Calculated properties

Sr3SnAs4 (space group Pnma), Ge on As's site, site 8d at 0.13 0.53 0.96; r²SCAN+rVV10 with HSE06 band edges; unpaired electrons (charge +1) 0.00; unpaired electrons (charge 0) 1; unpaired electrons (charge -1) 0.00
La3CoGaS7 (space group P63); DFT-r2SCAN; gap slope with pressure -33.3 meV/GPa; calculated gap slope with log volume 1.88 eV; calculated least direct gap slope with log volume 1.27 eV; log moment slope with log volume 0.20; hydrostatic bulk modulus 56.5 GPa
H4Si2C2OF2 (space group Imm2), (051) surface; r²SCAN+rVV10; surface energy 0.2 J/m2
HfCrMn (space group Imma); DFT-r2SCAN (remark: metallic, and in good metals electrons carry most of the heat); bulk over shear modulus 1.20; longitudinal sound speed 4.52 km/s; transverse sound speed 2.84 km/s; mean sound speed 3.13 km/s; Debye temperature 370 K; minimum lattice thermal conductivity 0.90 W/(m K)
La4Si2O7S3 (space group I41/amd), at 300 K; DFT-r2SCAN; median free path (heat carriers) 22 nm; median speed (heat carriers) 2.8 km/s; median lifetime (heat carriers) 7.2 ps
calcium peroxide (space group C2/c); DFT-r2SCAN; elastic Debye temperature 554.1 K
Y₆Rh₂Bi (space group Immm); DFT-r2SCAN; nearest neighbours (Y–Rh) 2.71 Å; nearest neighbours (Y–Bi) 3.16 Å
Hf4RhZn (space group P4/mmm), +2% biaxial strain in the (001) plane; DFT-r2SCAN; lowest optical phonon at the zone centre (negative if imaginary) 59.04 cm⁻¹